Calculated properties

Crystal & Space group & System & Functional & Remark & Result & measured \\
\hline
amorphous La64Si18Zr18 oxide & - & - & r²SCAN with HSE06's shift & a learned potential made the glass & calculated optical band gap (Tauc) 5.324 eV; n(633 nm) 1.995 & - \\
LaAc(BO3)2 & C2/c, No. 15 & - & r²SCAN + SOC & - & r2SCAN Eg w/ SOC 5.14 eV & - \\
Sc2Mo & C2/m, No. 12 & - & DFT-r2SCAN & - & 3d orbital population per Sc atom (occupied states) 1.8; EF-referenced center of mass of the occupied Sc 3d partial DOS -1.20 eV; 4d orbital population per Mo atom (occupied states) 5.5; EF-referenced center of mass of the occupied Mo 4d partial DOS -1.99 eV & - \\
BeZn3Se4 (1 0 0) & I-42m, No. 121 & 8.3 Å film & DFT-PBEsol & - & E_surf 1.2 J/m^2 & - \\
CoPdNi6 & P-6m2 & - & PET-OMat-S (machine-learned potential) & - & compression modulus 194 GPa & - \\
Au2InGe & R-3m & - & DFT-r2SCAN & - & spectral width of the hyperbolic regime 0.00 eV; mean imaginary part of the interband dielectric function from 800 to 2500 nm 38 & - \\
Au5Al4 & Immm, No. 71 & - & DFT-r2SCAN & - & enthalpy of formation -0.3 eV/atom & - \\
CsAg2CeBr6 & R3, No. 146 & - & r²SCAN+U & - & magnetization M 0.1 μ_B/atom & - \\
Hf2Pd3Cu4 & C2/m & - & DFT-r2SCAN & - & Im ε_inter at ħω = 0.5 eV 36; Im ε_inter at ħω = 0.75 eV 30; Im ε_inter at ħω = 1 eV 30; Im ε_inter at ħω = 1.25 eV 22; Im ε_inter at ħω = 1.5 eV 19; Im ε_inter at ħω = 2 eV 18 & - \\
Li3YS3 & R-3, No. 148 & - & DFT-r2SCAN & - & principal EFG component Vzz at the S site 1.49 ×10²¹ V/m²; EFG asymmetry parameter η at the S site 0.47; abs(CQ) for S 2.51 MHz; frequency of the uppermost S NQR line 1.30 MHz & - \\
Rh4Al & I4/m & - & DFT-r2SCAN & - & enthalpy of formation -0.4 eV/atom & - \\
PaRuAsH & P4/nmm, No. 129 & - & DFT-r2SCAN & - & R(450 nm) 53 %; R(550 nm) 47 %; R(633 nm) 47 %; R(650 nm) 48 % & - \\
Mg5S4Se & R3m & - & DFT-HSE06 & - & calculated band gap 3.7 eV & - \\
Sr3VO6 & Cmc21 & - & DFT-r2SCAN & - & maximum local spin magnetic moment μ_spin within a sphere 0.45 μB; stabilization energy of the best altermagnetic state over the best competing magnetic state -3.7 meV per magnetic atom & - \\
stannite Cu2ZnGeS4 & I-42m, No. 121 & zinc-site vacancy (V_Zn), in the growth that favours it most & r²SCAN with HSE06 band edges & further charges may be stable & formation energy at the VBM for charge state -1 2.19 eV; formation energy at the VBM for charge state -2 2.46 eV & - \\
Y8IrCu2 & C2/m & 193Ir Mössbauer spectrum & DFT-r2SCAN & - & Ir Mössbauer shift δ (w.r.t. Ir metal) 2.13 mm/s & - \\
La2CrAlO6 & P4/mmm, No. 123 & - & HSE06+BSE & not the ground state; doubtful & lowest direct exciton binding energy 2.106 eV & - \\
La2RuIrP2O2 & P-4m2 & - & DFT-r2SCAN & - & 5d-projected local density of states at the Fermi level per eV per lanthanum atom 0.095; 4f-projected local density of states at the Fermi level per eV per lanthanum atom 0.030; 4d-projected local density of states at the Fermi level per eV per ruthenium atom 0.26; 5d-projected local density of states at the Fermi level per eV per iridium atom 0.17; 3p-projected local density of states at the Fermi level per eV per phosphorus atom 0.16; 2p-projected local density of states at the Fermi level per eV per oxygen atom 0.019 & - \\
MgCo4Ga11 & P2/m, No. 10 & - & DFT-r2SCAN & - & L* (CIELAB colour) 75; color coordinate a* 0.00; b* (CIELAB color) -1; CIELAB chroma C* 1 & - \\
CdZnSn & P6_3mc, No. 186 & - & PET-MAD-S 1.6 (machine-learned potential) & - & mean atomic volume 22 A^3/atom & - \\
Sc2Rh3In2 & R-3m, No. 166 & - & DFT-r2SCAN & - & DOS at EF 0.47 per eV per atom & - \\
SrAcFeTaO6 & P2_1, No. 4 & - & r²SCAN+U & - & density ρ 8.07 g cm⁻³ & - \\
AuAsO4 & C2/c, No. 15 & chlorine incorporated on the oxygen sublattice (Cl_O), site 8f at 0.02 0.23 0.07 & r²SCAN with HSE06 band edges & further charges may be stable & zero-phonon line (ZPL) for hole capture at q = 0 2.23 eV; Franck–Condon shift for hole capture at charge 0 0.82 eV; average phonon energy for hole capture in charge state 0 60 meV; lower limit on the Huang–Rhys factor for hole capture by a center of charge 0 13.7; classical nonradiative hole-trapping barrier (defect charge 0 before capture) 0.62 eV; luminescence peak if a centre of charge 0 captures a hole radiatively 1.42 eV & - \\
MgZnSe2 & Cm, No. 8 & magnesium-site vacancy (V_Mg), site 2a at 0 0 0 & r²SCAN+rVV10 with HSE06 band edges & - & ZPL energy for electron capture by the -1 charge state 1.39 eV; lattice relaxation energy for electron capture by the -1 charge state 0.44 eV; mean phonon energy ħω for electron capture at q = -1 22 meV; Huang–Rhys factor (lower bound) for electron capture in the -1 charge state 19.9; classical nonradiative multiphonon (NMP) barrier for electron capture in charge state -1 0.51 eV; emission peak energy for radiative electron capture in charge state -1 0.95 eV & - \\
NbCo2Zn & Fm-3m, No. 225 & - & DFT-r2SCAN & - & compression modulus 179 GPa & - \\
Y4Au10Cd3 & Cmce, No. 64 & - & DFT-r2SCAN & - & mean atomic volume 20 A^3/atom & - \\
Ag4TeO5 & C2/c & - & DFT-r2SCAN & - & 4d orbital population per Ag atom (occupied states) 9.9; DOS-weighted average of E − E_VBM over occupied Ag 4d states -2.34 eV; 5s orbital population per Te atom (occupied states) 0.7; DOS-weighted average of E − E_VBM over occupied Te 5s states -10.42 eV; 5p orbital population per Te atom (occupied states) 1.3; DOS-weighted average of E − E_VBM over occupied Te 5p states -6.32 eV & - \\
2H-Ag & - & +2.25% shear strain between [0001] and [11-20] & DFT-HSE06 & - & calculated band gap 0.0 eV & unstrained Ag (Fm-3m): band gap 0 eV (a metal, no gap) \\
Sr3SnO(110) [Pm-3m] on top of Ti5Si3(10-10) [P6_3/mcm] & - & - & r²SCAN+rVV10 & - & interfacial work of separation 1.51 J/m^2; closest atomic contact across the interface 3.02 Å; contact potential across the interface -1.81 eV & - \\
Na2CeCdO4 & P2/m, No. 10 & - & DFT-r2SCAN & - & enthalpy of formation -2.3 eV/atom & - \\
ErSF & P4/nmm & - & DFT-HSE06 & 4f levels left out & calculated band gap 2.2 eV & - \\
Cs2Rb3KTa2O8 & R3 & - & DFT-r2SCAN & - & magnetization M 0.0 μ_B/atom & - \\